First-principles data

r²SCAN+rVV10 gives Cu(NH3)5F2·NH3 (P21) a single-crystal elastic constant C44 of 12.6 GPa, a single-crystal elastic constant C55 of 8.0 GPa, a single-crystal elastic constant C66 of 11.1 GPa, a single-crystal elastic constant C15 of -4.1 GPa, a single-crystal elastic constant C25 of -0.6 GPa and a single-crystal elastic constant C35 of 7.1 GPa.
r²SCAN predicts that Mg2Co5SiB2 (P4/mbm) has a single-crystal elastic constant C11 of 368 GPa, a single-crystal elastic constant C12 of 132 GPa, a single-crystal elastic constant C13 of 117 GPa, a single-crystal elastic constant C33 of 414 GPa, a single-crystal elastic constant C44 of 138 GPa and a single-crystal elastic constant C66 of 129 GPa.
r²SCAN+rVV10 predicts that Bi2Se3 (dibismuth triselenide) (P21/m) has a single-crystal elastic constant C46 of 7.8 GPa.
r²SCAN+rVV10 predicts that TbSb2 (terbium diantimonide) (Cmce) has a single-crystal elastic constant C11 of 152 GPa, a single-crystal elastic constant C12 of 28.0 GPa, a single-crystal elastic constant C13 of 36.6 GPa, a single-crystal elastic constant C22 of 165 GPa, a single-crystal elastic constant C23 of 37.2 GPa and a single-crystal elastic constant C33 of 95.7 GPa.
r²SCAN predicts that CaLaNi2In4 (Amm2) has a single-crystal elastic constant C44 of 25.5 GPa, a single-crystal elastic constant C55 of 34.7 GPa and a single-crystal elastic constant C66 of 62.6 GPa.
r²SCAN gives ScNiRhPt (Pmmm) a single-crystal elastic constant C44 of 127 GPa, a single-crystal elastic constant C55 of 112 GPa and a single-crystal elastic constant C66 of 108 GPa.
r²SCAN+rVV10 gives La4C2Cl5 (Immm) a single-crystal elastic constant C11 of 85.7 GPa, a single-crystal elastic constant C12 of 43.1 GPa, a single-crystal elastic constant C13 of 6.9 GPa, a single-crystal elastic constant C22 of 87.4 GPa, a single-crystal elastic constant C23 of 19.9 GPa and a single-crystal elastic constant C33 of 105 GPa.
r²SCAN gives Zr2Rh (I4/mmm) a single-crystal elastic constant C11 of 214 GPa, a single-crystal elastic constant C12 of 118 GPa, a single-crystal elastic constant C13 of 106 GPa, a single-crystal elastic constant C33 of 187 GPa, a single-crystal elastic constant C44 of 62.1 GPa and a single-crystal elastic constant C66 of 54.1 GPa.
r²SCAN predicts that FeTi6N4 (Cmcm) has a single-crystal elastic constant C11 of 471 GPa, a single-crystal elastic constant C12 of 160 GPa, a single-crystal elastic constant C13 of 114 GPa, a single-crystal elastic constant C22 of 434 GPa, a single-crystal elastic constant C23 of 147 GPa and a single-crystal elastic constant C33 of 444 GPa.
r²SCAN predicts that Ag2B2Se3S (C2) has a single-crystal elastic constant C11 of 93.9 GPa, a single-crystal elastic constant C12 of 60.2 GPa, a single-crystal elastic constant C13 of 62.6 GPa, a single-crystal elastic constant C22 of 132 GPa, a single-crystal elastic constant C23 of 74.2 GPa and a single-crystal elastic constant C33 of 132 GPa.
r²SCAN gives Y4RhBi (P21/m) a single-crystal elastic constant C11 of 86.7 GPa, a single-crystal elastic constant C12 of 30.7 GPa, a single-crystal elastic constant C13 of 40.4 GPa, a single-crystal elastic constant C22 of 80.7 GPa, a single-crystal elastic constant C23 of 39.2 GPa and a single-crystal elastic constant C33 of 109 GPa.
r²SCAN predicts that Nb3Ni5Sb5 (C2) has a single-crystal elastic constant C46 of -1.6 GPa.